Computed values

r²SCAN+rVV10 with HSE06 band edges run on Cs3Tb2DyS6 (space group C2/m), V on Dy's site, in the growth that favours it most finished: formation energy (E_F = E_g/2) = 1.10 eV
r²SCAN+rVV10 with HSE06 band edges run on SnSb2Te4 (space group R-3m), point defect V_Te, growth environment most conducive to this defect, lattice site 6c (0, 0, 0.13) (remark: further charges may be stable) finished: formation energy (E_F = E_g/2) = 1.67 eV
r²SCAN with HSE06 band edges run on ScTeO3F (space group Pnna), point defect Sc_Te, in the growth environment that most promotes this defect finished: formation energy (E_F = E_g/2) = 1.62 eV
r²SCAN with HSE06 band edges run on MgAgAs-type SnAuSc, point defect Zr_Sc, in the growth environment that most promotes this defect finished: formation energy (E_F = E_g/2) = 0.04 eV